Simulation summary

BaSrGa₂Sn₂ (space group P4mm, No. 99) was studied in SevenNet-0 (machine-learned potential), where its unit cell volume (6 atoms) equals 185.4 Å³ and its volume per atom equals 30.90 Å³.

beta-Sn₃N₄ was studied in PBEsol, where its unit cell volume (14 atoms) equals 231.9 Å³.

FeNiSi (space group Pnma, No. 62) was studied in r2SCAN, where its unit cell volume (12 atoms) equals 136.7 Å³ and its volume per atom equals 11.39 Å³.

Within PBEsol, TiO2 (space group P3121) is found to have a unit cell volume of 177.2 Å³ and a number of atoms in the cell of 9.